Rb2Li5B7O14 in Ama2 by r²SCAN (remark: signs depend on the cell's orientation) => piezoelectric stress coefficient e15 -0.12 C/m2, piezoelectric stress coefficient e24 -0.01 C/m2, piezoelectric stress coefficient e31 -0.06 C/m2, piezoelectric stress coefficient e32 -0.08 C/m2, piezoelectric stress coefficient e33 0.51 C/m2
Mg2ZnCrN4 in I-42m, no. 121 by r²SCAN (remark: signs depend on the cell's orientation) => piezoelectric stress coefficient e14 -0.61 C/m2, piezoelectric stress coefficient e36 -0.49 C/m2
K2LiBO3 in C2, no. 5 by r²SCAN (remark: signs depend on the cell's orientation) => piezoelectric stress coefficient e14 -0.15 C/m2, piezoelectric stress coefficient e16 -0.03 C/m2, piezoelectric stress coefficient e21 0.02 C/m2, piezoelectric stress coefficient e22 -0.02 C/m2, piezoelectric stress coefficient e23 0.03 C/m2, piezoelectric stress coefficient e25 0.13 C/m2
BaMnSi3O9 in P-6c2, no. 188 by r2SCAN+U and HSE06 (remark: signs depend on the cell's orientation) => piezoelectric stress coefficient e22 -0.04 C/m2
FeSb3(PO4)6 in R3 by r2SCAN+U and HSE06 (remark: signs depend on the cell's orientation) => piezoelectric stress coefficient e11 0.01 C/m2, piezoelectric stress coefficient e14 0.05 C/m2, piezoelectric stress coefficient e15 -0.05 C/m2, piezoelectric stress coefficient e22 -0.02 C/m2, piezoelectric stress coefficient e31 -0.02 C/m2, piezoelectric stress coefficient e33 -0.07 C/m2
MgIn2HfO6 in R3, no. 146 by r²SCAN (remark: signs depend on the cell's orientation) => piezoelectric stress coefficient e11 -0.14 C/m2, piezoelectric stress coefficient e14 0.26 C/m2, piezoelectric stress coefficient e15 -0.29 C/m2, piezoelectric stress coefficient e22 -0.02 C/m2, piezoelectric stress coefficient e31 -0.16 C/m2, piezoelectric stress coefficient e33 -0.79 C/m2
Nd3TaO7 in C2221, no. 20 by r²SCAN (remark: signs depend on the cell's orientation) => piezoelectric stress coefficient e14 -0.18 C/m2, piezoelectric stress coefficient e25 0.04 C/m2, piezoelectric stress coefficient e36 -0.24 C/m2
SrMnTeO6 in P312 by r2SCAN+U and HSE06 (remark: signs depend on the cell's orientation) => piezoelectric stress coefficient e14 -0.05 C/m2, piezoelectric stress coefficient e22 -0.29 C/m2
ordered MgSe0.5S0.5 in P3m1, no. 156 by r²SCAN (remark: signs depend on the cell's orientation) => piezoelectric stress coefficient e15 0.17 C/m2, piezoelectric stress coefficient e22 -0.04 C/m2, piezoelectric stress coefficient e31 0.22 C/m2, piezoelectric stress coefficient e33 -0.54 C/m2
ZnBeTe2 in Pmn21, no. 31 by r2SCAN+rVV10 and r2SCAN (remark: signs depend on the cell's orientation) => piezoelectric stress coefficient e15 0.14 C/m2, piezoelectric stress coefficient e24 -0.09 C/m2, piezoelectric stress coefficient e31 0.09 C/m2, piezoelectric stress coefficient e32 -0.13 C/m2, piezoelectric stress coefficient e33 0.00 C/m2
Sr4BiPO in I4mm, no. 107 by r2SCAN+rVV10 and r2SCAN (remark: signs depend on the cell's orientation) => piezoelectric stress coefficient e15 -0.09 C/m2, piezoelectric stress coefficient e31 -0.08 C/m2, piezoelectric stress coefficient e33 0.49 C/m2
ordered Mg0.25Cd0.75S in P-43m, no. 215 by r2SCAN+rVV10 and r2SCAN (remark: signs depend on the cell's orientation) => piezoelectric stress coefficient e14 0.34 C/m2
Ga4SnS7 in Pc, no. 7 by r²SCAN (remark: signs depend on the cell's orientation) => piezoelectric stress coefficient e11 0.04 C/m2, piezoelectric stress coefficient e12 0.03 C/m2, piezoelectric stress coefficient e13 -0.01 C/m2, piezoelectric stress coefficient e15 0.04 C/m2, piezoelectric stress coefficient e24 -0.01 C/m2, piezoelectric stress coefficient e26 0.05 C/m2
ordered Zr0.5Ti0.5S3 in Pm, no. 6 by r2SCAN+rVV10 and r2SCAN (remark: signs depend on the cell's orientation) => piezoelectric stress coefficient e31 -0.02 C/m2, piezoelectric stress coefficient e32 0.02 C/m2, piezoelectric stress coefficient e33 0.09 C/m2, piezoelectric stress coefficient e35 0.00 C/m2
AuAl5Te8 in P-42m by r2SCAN+rVV10 and r2SCAN (remark: signs depend on the cell's orientation) => piezoelectric stress coefficient e14 -0.07 C/m2, piezoelectric stress coefficient e36 -0.14 C/m2
barium vanadium sulfide in Cc, no. 9 by r2SCAN and HSE06 (remark: signs depend on the cell's orientation) => piezoelectric stress coefficient e11 -0.44 C/m2, piezoelectric stress coefficient e12 -0.12 C/m2, piezoelectric stress coefficient e13 -0.01 C/m2, piezoelectric stress coefficient e15 0.16 C/m2, piezoelectric stress coefficient e24 -0.14 C/m2, piezoelectric stress coefficient e26 0.00 C/m2